[r2SCAN] Y6SnSe3S2 (C2/m): computed electronic band gap Eg with SOC included = 0.00 eV
[r2SCAN] cubic AlOsTcNb (F-43m): bulk modulus K = 252 GPa